When Ge3Si3N8 in P-6 is calculated with LDA, the cell volume (14 atoms) is 157.5 Å³. We ran r²SCAN on Pd₃Ti₂Mg in No. 123 and found that its cell volume (6 atoms) is 93.12 Å³. We ran PBE on OsMoB in No. 62 and found that its cell volume is 145.0 Å³ and its number of formula units Z is 4. When UTlO₃Cl in No. 11 is calculated with r²SCAN+rVV10, the cell volume is 240.6 Å³, the number of atoms in the cell is 12 and the volume per atom is 20.05 Å³. When Rb2PtC2 in P-3m1 is calculated with PBEsol, the cell volume (Z = 1) is 128.6 Å³. When GaAgP₂Se₆ in No. 163 is calculated with rev-vdW-DF2, the cell volume is 471.4 Å³, the number of atoms in the cell is 20 and the volume per atom is 23.57 Å³. We ran r²SCAN+rVV10 on PbP₂O₇ in No. 4 and found that its cell volume (20 atoms) is 276.0 Å³. When Mg2ZnO3 in P-3m1 is calculated with SevenNet-l3i5 (machine-learned potential), the cell volume is 58.91 Å³ and the number of atoms in the cell is 6. When HgCd₂Se₃ in No. 36 is calculated with PBEsol, the cell volume (Z = 4) is 681.1 Å³. We ran PBE+D3(BJ) on SbSBr in Pnma and found that its cell volume is 312.9 Å³ and its number of formula units Z is 4. We ran PBEsol on HgAgKS₂ in No. 2 and found that its cell volume is 262.7 Å³ and its number of atoms in the cell is 10. We ran PET-MAD-S 1.6 (machine-learned potential) on V₂La₃N₆ in No. 139 and found that its cell volume is 302.4 Å³ and its number of atoms in the cell is 22. We ran r²SCAN on Ni₂Ru₆Sc₃Y in No. 160 and found that its cell volume (hexagonal axes) is 573.2 Å³ and its number of atoms in the cell is 36. When Cu₄MgP₂ in No. 136 is calculated with MACE-MPA-0 (machine-learned potential), the cell volume is 193.5 Å³, the number of atoms in the cell is 14 and the volume per atom is 13.82 Å³. When CdZnNi₄O₈ in No. 82 is calculated with PBEsol, the cell volume is 286.7 Å³ and the number of atoms in the cell is 28. We ran PET-MAD-S 1.6 (machine-learned potential) on Y₂C electride in No. 166 and found that its cell volume (hexagonal axes) is 212.0 Å³ and its number of atoms in the cell is 9. When MoRe₂S₅Te in No. 8 is calculated with rev-vdW-DF2, the cell volume (Z = 2) is 345.4 Å³. When TiSnPb₂O₆ in No. 123 is calculated with PBE, the cell volume (10 atoms) is 134.4 Å³. When ZnY₂GeO₆ in No. 148 is calculated with PBEsol, the cell volume (hexagonal axes) is 333.4 Å³, the number of atoms in the cell is 30 and the volume per atom is 11.11 Å³. We ran SevenNet-l3i5 (machine-learned potential) on BiYF6 in Fm-3m and found that its cell volume is 719.2 Å³ and its number of atoms in the cell is 32. We ran PBEsol on Cd₃SbAs in No. 67 and found that its cell volume (20 atoms) is 548.6 Å³. When GeSi5C6 in R3 is calculated with GFN1-xTB (tight binding), the cell volume (hexagonal axes) is 412.7 Å³ and the number of formula units Z is 3. When Ti₂CN in No. 166 is calculated with r²SCAN, the cell volume (hexagonal axes, Z = 3) is 117.5 Å³ and the volume per atom is 9.795 Å³. We ran r²SCAN+rVV10 on PbSr₅Te₆ in No. 12 and found that its cell volume (Z = 2) is 879.6 Å³ and its volume per atom is 36.65 Å³. We ran MACE-MPA-0 (machine-learned potential) on Al₄NAs₂Sb in No. 160 and found that its cell volume (hexagonal axes) is 511.1 Å³ and its number of formula units Z is 3. We ran r²SCAN on YGeTaO₆ in No. 102 and found that its cell volume is 212.6 Å³ and its number of atoms in the cell is 18. When PbPd₂Ac in No. 225 is calculated with r²SCAN, the cell volume (Z = 4) is 378.6 Å³. When IrRu5 in Cmmm is calculated with PBEsol, the cell volume (Z = 2) is 161.8 Å³. We ran r²SCAN on Ag₃Co₄ in No. 166 and found that its cell volume (hexagonal axes, Z = 3) is 288.0 Å³. When CdI2-type HfTe₂ is calculated with LAK, the cell volume is 102.4 Å³, the number of atoms in the cell is 3 and the volume per atom is 34.13 Å³. When GaInSc₂O₆ in No. 146 is calculated with PBEsol, the cell volume (hexagonal axes) is 338.7 Å³, the number of formula units Z is 3 and the volume per atom is 11.29 Å³. We ran MS-B86bl on Mo₄WNb in No. 65 and found that its cell volume is 191.1 Å³ and its number of formula units Z is 2.